Computed values

silicon-XII; r²SCAN; unit cell volume (hexagonal axes, 24 atoms) 435.5 Å³
Ru$_2$IrNiSi$_8$ in No. 160; SevenNet-l3i5 (machine-learned potential); cell volume (hexagonal axes) 530.3 Å³; number of atoms in the cell 36
Ca$_3$MgTe$_2$Br$_4$ in No. 160; r2SCAN+rVV10; volume of the unit cell (hexagonal axes) 928.5 Å³; number of atoms in the cell 30
Tl2AgCuCl5 in Cmc21; r2SCAN+U+rVV10; unit cell volume (Z = 4) 883.1 Å³; volume per atom 24.53 Å³
Ti2FeCoIr2In2 in P-4m2; r²SCAN; volume of the unit cell (Z = 1) 121.7 Å³; volume per atom 15.21 Å³
Cd3BeS2Te2 in Pm; PBEsol; volume of the conventional unit cell (8 atoms) 209.6 Å³
Ta$_2$AlW$_6$Ti$_3$ in No. 44; EAM (force field); volume of the conventional unit cell 404.2 Å³; number of formula units Z 2
MnRhO$_4$ in No. 109; r2SCAN+U; volume of the conventional unit cell (24 atoms) 236.6 Å³
Ca$_2$GaSb in No. 38; PET-OMAD-S (machine-learned potential); unit-cell volume 215.5 Å³; number of atoms in the cell 8; volume per atom 26.94 Å³
chalcopyrite AGSe; SevenNet-0 (machine-learned potential); unit cell volume (Z = 4) 413.0 Å³; volume per atom 25.82 Å³
CrSnSe3 in R-3; r2SCAN+rVV10; unit cell volume (hexagonal axes, Z = 6) 716.1 Å³
Ta$_2$ZnGa$_2$Al$_3$ in No. 115; r²SCAN; volume of the conventional unit cell 123.4 Å³; number of atoms in the cell 8; volume per atom 15.43 Å³